## α-PbO2-type MnF₂, Co_Mn defect, 1 in 8
PBEsol+DMFT results
largest persistent d-electron local moment in the paramagnet: 4.919 Bohr magnetons
largest instantaneous d-shell moment m_inst: 4.927 Bohr magnetons

## TiMnTe₄ in P3̄m1, +1.5% biaxial strain in the (0001) plane
PBEsol+DMFT results
largest persistent d-electron local moment in the paramagnet: 2.984 Bohr magnetons
largest instantaneous d-shell moment m_inst: 3.236 Bohr magnetons

## NiTlTe in C2/m
PBEsol+DMFT results
largest persistent d-electron local moment in the paramagnet: 0.050 Bohr magnetons
largest instantaneous d-shell moment m_inst: 0.954 Bohr magnetons
mass enhancement factor: 1.185

## Mn₃Ga₅ in Pmmm
PBEsol+DMFT results
largest persistent d-electron local moment in the paramagnet: 3.005 Bohr magnetons
largest instantaneous d-shell moment m_inst: 3.287 Bohr magnetons

## NbVRu in I4mm
PBEsol+DMFT results
largest persistent d-electron local moment in the paramagnet: 0.264 Bohr magnetons
largest instantaneous d-shell moment m_inst: 1.863 Bohr magnetons
mass enhancement factor: 1.247

## Y₂Cr₃Al in R3̄m
PBEsol+DMFT results
largest persistent d-electron local moment in the paramagnet: 1.206 Bohr magnetons
largest instantaneous d-shell moment m_inst: 2.440 Bohr magnetons
mass enhancement factor: 1.882

## TiVSn2S8 in C2/m
PBEsol+DMFT results
largest persistent d-electron local moment in the paramagnet: 1.081 Bohr magnetons
largest instantaneous d-shell moment m_inst: 1.907 Bohr magnetons

## Mg₃MoN₄ in Pmn2₁, -0.75% biaxial strain in the (010) plane
PBEsol+DMFT results
largest persistent d-electron local moment in the paramagnet: 0.000 Bohr magnetons
largest instantaneous d-shell moment m_inst: 1.649 Bohr magnetons

## KCrS₂O₈ in P3̄, Cl_O defect (4-fold site), 1 in 24
PBEsol+DMFT results
largest persistent d-electron local moment in the paramagnet: 2.966 Bohr magnetons
largest instantaneous d-shell moment m_inst: 3.100 Bohr magnetons

## LaLuCu₂O₄ in P3̄m1
PBEsol+DMFT results
largest persistent d-electron local moment in the paramagnet: 0.000 Bohr magnetons
largest instantaneous d-shell moment m_inst: 0.386 Bohr magnetons